First-principles data

formula  symmetry  system  theory  remark  result
orthorhombic Ba2SrAs4  Fdd2  selenium incorporated on the arsenic sublattice, at (0.09, 0.33, 1.0) on the 16b Wyckoff position  r2SCAN+rVV10 with HSE06 band edges  -  unpaired electrons (charge +1) 0.00; unpaired electrons (charge 0) 1; unpaired electrons (charge -1) 0.00
Rh2VIn  P4/mmm  -  r²SCAN  metallic, and in good metals electrons carry most of the heat  bulk over shear modulus 2.44; longitudinal sound speed 5.41 km/s; transverse sound speed 2.78 km/s; mean sound speed 3.12 km/s; Debye temperature 376 K; minimum lattice thermal conductivity 1.0 W/(m K)